r2SCAN shifted to the HSE06 gap run on NbOsSb (F-43m) finished: refractive index in the long-wavelength limit = 4.23, electronic contribution to the dielectric constant = 17.9, n(589 nm) = 6.01, threshold energy for direct absorption of 1 per micrometer = 2.25 eV, calculated absorption onset relative to the band gap = 1.32 eV, threshold energy for direct absorption of 10 per micrometer = 2.25 eV
r2SCAN+U shifted to the HSE06 gap run on Fr2NiF4 (I4/mmm) finished: refractive index in the long-wavelength limit = 1.63, electronic contribution to the dielectric constant = 2.65, n(589 nm) = 1.64, zero-frequency electronic birefringence Δn(0) = 0.001, birefringence (λ = 589 nm) = 0.002, V-number = 68
r2SCAN shifted to the HSE06 gap run on ordered Hf0.5Zr0.5O2 (P4/nbm, No. 125) finished: refractive index in the long-wavelength limit = 2.14, electronic contribution to the dielectric constant = 4.59, n(589 nm) = 2.18, zero-frequency electronic birefringence Δn(0) = 0.039, birefringence (λ = 589 nm) = 0.042, V-number = 44
r2SCAN+rVV10 shifted to the HSE06 gap run on AgPuI4 (P2/m, No. 10) finished: refractive index in the long-wavelength limit = 2.14, electronic contribution to the dielectric constant = 4.58, n(589 nm) = 2.26, zero-frequency electronic birefringence Δn(0) = 0.064, birefringence (λ = 589 nm) = 0.078, threshold energy for direct absorption of 1 per micrometer = 2.37 eV
r2SCAN shifted to the HSE06 gap run on K3ZnB5O10 (P2_1/c, No. 14) finished: refractive index in the long-wavelength limit = 1.54, electronic contribution to the dielectric constant = 2.36, n(589 nm) = 1.55, zero-frequency electronic birefringence Δn(0) = 0.014, birefringence (λ = 589 nm) = 0.014, V-number = 72
r2SCAN shifted to the HSE06 gap run on RbTcO3 (P-1, No. 2) finished: refractive index in the long-wavelength limit = 2.02, electronic contribution to the dielectric constant = 4.07, n(589 nm) = 2.19, zero-frequency electronic birefringence Δn(0) = 0.527, birefringence (λ = 589 nm) = 0.830, threshold energy for direct absorption of 1 per micrometer = 2.77 eV
r2SCAN+rVV10 shifted to the HSE06 gap run on InAl2Cl8 (C2/m, No. 12) finished: refractive index in the long-wavelength limit = 1.87, electronic contribution to the dielectric constant = 3.51, n(589 nm) = 1.76, zero-frequency electronic birefringence Δn(0) = 0.185, birefringence (λ = 589 nm) = 0.083, threshold energy for direct absorption of 1 per micrometer = 1.21 eV
r2SCAN shifted to the HSE06 gap + SOC run on Sr2ScO3I (P4/nmm, No. 129) finished: refractive index in the long-wavelength limit = 1.96, electronic contribution to the dielectric constant = 3.86, n(589 nm) = 2.01, zero-frequency electronic birefringence Δn(0) = 0.024, birefringence (λ = 589 nm) = 0.027, V-number = 31
r2SCAN+rVV10 shifted to the HSE06 gap run on Ba2Mg2Sb3 (C2/m) finished: refractive index in the long-wavelength limit = 3.14, electronic contribution to the dielectric constant = 9.85, n(589 nm) = 3.59, zero-frequency electronic birefringence Δn(0) = 0.213, birefringence (λ = 589 nm) = 0.340, threshold energy for direct absorption of 1 per micrometer = 0.94 eV
r2SCAN+rVV10 shifted to the HSE06 gap run on Cs2BeBr4 (Pnma, No. 62) finished: refractive index in the long-wavelength limit = 1.73, electronic contribution to the dielectric constant = 3.00, n(589 nm) = 1.76, zero-frequency electronic birefringence Δn(0) = 0.007, birefringence (λ = 589 nm) = 0.007, V-number = 41
r2SCAN shifted to the HSE06 gap run on ScAm2TaO6 (P2_1/c, No. 14) finished: refractive index in the long-wavelength limit = 2.81, electronic contribution to the dielectric constant = 7.90, n(589 nm) = 3.22, zero-frequency electronic birefringence Δn(0) = 0.094, birefringence (λ = 589 nm) = 0.103, threshold energy for direct absorption of 1 per micrometer = 1.34 eV
r2SCAN shifted to the HSE06 gap run on Cs2PtHgH6 (P-3m1, No. 164) finished: refractive index in the long-wavelength limit = 1.74, electronic contribution to the dielectric constant = 3.03, n(589 nm) = 1.80, zero-frequency electronic birefringence Δn(0) = 0.037, birefringence (λ = 589 nm) = 0.051, V-number = 18
r2SCAN shifted to the HSE06 gap run on RaLa2ZnO5 (I4/mcm) finished: refractive index in the long-wavelength limit = 2.04, electronic contribution to the dielectric constant = 4.16, n(589 nm) = 2.08, zero-frequency electronic birefringence Δn(0) = 0.018, birefringence (λ = 589 nm) = 0.020, V-number = 38
r2SCAN+rVV10 shifted to the HSE06 gap run on C11H8O3 (P-1) finished: refractive index in the long-wavelength limit = 1.85, electronic contribution to the dielectric constant = 3.42, n(589 nm) = 1.92, zero-frequency electronic birefringence Δn(0) = 0.496, birefringence (λ = 589 nm) = 0.578, V-number = 16
r2SCAN shifted to the HSE06 gap run on BaZnCm2S5 (I4/mcm, No. 140) finished: refractive index in the long-wavelength limit = 2.58, electronic contribution to the dielectric constant = 6.64, n(589 nm) = 2.76, zero-frequency electronic birefringence Δn(0) = 0.039, birefringence (λ = 589 nm) = 0.069, threshold energy for direct absorption of 1 per micrometer = 2.70 eV
r2SCAN shifted to the HSE06 gap run on AcPdTeO6 (P-31c, No. 163) finished: refractive index in the long-wavelength limit = 2.10, electronic contribution to the dielectric constant = 4.39, n(589 nm) = 2.29, zero-frequency electronic birefringence Δn(0) = 0.215, birefringence (λ = 589 nm) = 0.453, threshold energy for direct absorption of 1 per micrometer = 2.20 eV